r2SCAN predicts that platinum uranium sulfide (PtU₂S₄) (Fdd2) has a magnetization M of 0.57 μB/atom.